DFT results

1. Cu2 Ga4 La3 (space group C2/m): GGA-PBEsol E_form -0.5 eV atom⁻¹
2. Al1 Ge4 La2 Zn3 (space group P-4m2): r²SCAN E_form -0.5 eV atom⁻¹
3. Mo1 V5 W2 (space group I4/mmm): r²SCAN E_form -0.1 eV atom⁻¹
4. Pt4AgCu5 (space group P4/mmm): DFT-LDA (remark: doubtful: it includes the strain energy of another functional's geometry) E_form -0.1 eV atom⁻¹